With r2SCAN, we obtain for ScPt (space group No. 63) a perceptual lightness L* of 77, a CIE a* of 2, a CIELAB yellow-blue coordinate b* of 0.00 and a CIELAB chroma C* of 2.
With r2SCAN, we obtain for L21 TmCu2In a perceptual lightness L* of 77, a CIE a* of -6, a CIELAB yellow-blue coordinate b* of 9 and a CIELAB chroma C* of 10.
Calculations on CrMnAs (space group No. 129) with r2SCAN yield a perceptual lightness L* of 72, a CIE a* of -1, a CIELAB yellow-blue coordinate b* of 2 and a CIELAB chroma C* of 2.
Calculations on Ca2Au6Zn3 (space group No. 167) with r2SCAN yield a perceptual lightness L* of 86, a CIE a* of -3, a CIELAB yellow-blue coordinate b* of 2 and a CIELAB chroma C* of 3.
With r2SCAN, we obtain for NbWMo2 (space group No. 225) a perceptual lightness L* of 79, a CIE a* of 3, a CIELAB yellow-blue coordinate b* of -3 and a CIELAB chroma C* of 4.
With r2SCAN, we obtain for Fe2CoAl (space group F-43m) a perceptual lightness L* of 80, a CIE a* of -3, a CIELAB yellow-blue coordinate b* of 4 and a CIELAB chroma C* of 5.
With r2SCAN, we obtain for Zr3Pd4Ge2Si2 (space group Immm) a perceptual lightness L* of 75, a CIE a* of 0.00, a CIELAB yellow-blue coordinate b* of -2 and a CIELAB chroma C* of 2.
Calculations on ScMg2Ru (space group No. 99) with r2SCAN yield a perceptual lightness L* of 75, a CIE a* of 0.00, a CIELAB yellow-blue coordinate b* of -8 and a CIELAB chroma C* of 8.
Calculations on Sr2Ir12Si7 (space group P-6) with r2SCAN yield a perceptual lightness L* of 77, a CIE a* of 0.00, a CIELAB yellow-blue coordinate b* of 2 and a CIELAB chroma C* of 2.
Calculations on YAsS (space group No. 129) with r2SCAN yield a perceptual lightness L* of 73, a CIE a* of 9, a CIELAB yellow-blue coordinate b* of 26 and a CIELAB chroma C* of 27.
Calculations on SrCaNiGa (space group No. 160) with r2SCAN+rVV10 yield a perceptual lightness L* of 82, a CIE a* of -3, a CIELAB yellow-blue coordinate b* of 7 and a CIELAB chroma C* of 8.
Calculations on Ru2NbSn (space group I4/mmm) with r2SCAN yield a perceptual lightness L* of 79, a CIE a* of 0.00, a CIELAB yellow-blue coordinate b* of -4 and a CIELAB chroma C* of 4.
With r2SCAN, we obtain for LaYPdZn (space group Amm2) a perceptual lightness L* of 76, a CIE a* of 5, a CIELAB yellow-blue coordinate b* of 4 and a CIELAB chroma C* of 7.
With r2SCAN, we obtain for La2AuZn (space group No. 51) a perceptual lightness L* of 84, a CIE a* of -8, a CIELAB yellow-blue coordinate b* of 5 and a CIELAB chroma C* of 9.
With r2SCAN, we obtain for FePd2Ag (space group No. 160) a perceptual lightness L* of 80, a CIE a* of 1, a CIELAB yellow-blue coordinate b* of 4 and a CIELAB chroma C* of 4.
With r2SCAN, we obtain for FeB-type HfSi (space group Pnma) a perceptual lightness L* of 76, a CIE a* of 2, a CIELAB yellow-blue coordinate b* of 6 and a CIELAB chroma C* of 6.
Calculations on BaPd2SnSb (space group No. 11) with r2SCAN yield a perceptual lightness L* of 78, a CIE a* of 1, a CIELAB yellow-blue coordinate b* of 35 and a CIELAB chroma C* of 35.
With r2SCAN, we obtain for Ni3Zn (space group No. 221) a perceptual lightness L* of 85, a CIE a* of -2, a CIELAB yellow-blue coordinate b* of 5 and a CIELAB chroma C* of 5.
With r2SCAN, we obtain for SrMgAu2Sn (space group No. 119) a perceptual lightness L* of 83, a CIE a* of -4, a CIELAB yellow-blue coordinate b* of 10 and a CIELAB chroma C* of 11.
With r2SCAN, we obtain for CaMgCuGe2 (space group No. 119) a perceptual lightness L* of 73, a CIE a* of -1, a CIELAB yellow-blue coordinate b* of -3 and a CIELAB chroma C* of 3.
Calculations on Sr2NiRuZn6 (space group No. 166) with r2SCAN yield a perceptual lightness L* of 74, a CIE a* of -2, a CIELAB yellow-blue coordinate b* of 2 and a CIELAB chroma C* of 3.
Calculations on Fe7Co2 (space group No. 164) with r2SCAN yield a perceptual lightness L* of 79, a CIE a* of -1, a CIELAB yellow-blue coordinate b* of 4 and a CIELAB chroma C* of 4.
With r2SCAN, we obtain for LaPd5Sn2 (space group No. 71) a perceptual lightness L* of 80, a CIE a* of -1, a CIELAB yellow-blue coordinate b* of 8 and a CIELAB chroma C* of 8.
With r2SCAN, we obtain for Y5Ag4Au (space group No. 123) a perceptual lightness L* of 70, a CIE a* of 7, a CIELAB yellow-blue coordinate b* of 10 and a CIELAB chroma C* of 13.
Calculations on TmIn3 (space group No. 221) with r2SCAN yield a perceptual lightness L* of 89, a CIE a* of -1, a CIELAB yellow-blue coordinate b* of 2 and a CIELAB chroma C* of 3.
Calculations on MgNi2Cu3 (space group No. 191) with r2SCAN yield a perceptual lightness L* of 77, a CIE a* of 4, a CIELAB yellow-blue coordinate b* of -5 and a CIELAB chroma C* of 6.
Calculations on Zr4C2Bi (space group R-3m) with r2SCAN yield a perceptual lightness L* of 73, a CIE a* of 6, a CIELAB yellow-blue coordinate b* of 11 and a CIELAB chroma C* of 12.
Calculations on YAg3Ti4O12 (space group No. 204) with r2SCAN yield a perceptual lightness L* of 59, a CIE a* of 2, a CIELAB yellow-blue coordinate b* of 6 and a CIELAB chroma C* of 6.
Calculations on Ba2Zn3Ge (space group No. 69) with r2SCAN yield a perceptual lightness L* of 74, a CIE a* of 6, a CIELAB yellow-blue coordinate b* of 10 and a CIELAB chroma C* of 12.
Calculations on CoNi2AgN (space group No. 123) with r2SCAN yield a perceptual lightness L* of 72, a CIE a* of 5, a CIELAB yellow-blue coordinate b* of 3 and a CIELAB chroma C* of 6.
Calculations on Fe3Ge (space group No. 223) with r2SCAN yield a perceptual lightness L* of 83, a CIE a* of -1, a CIELAB yellow-blue coordinate b* of 0.00 and a CIELAB chroma C* of 1.
Calculations on FeNiPdPt (space group No. 119) with r2SCAN yield a perceptual lightness L* of 86, a CIE a* of 0.00, a CIELAB yellow-blue coordinate b* of 1 and a CIELAB chroma C* of 1.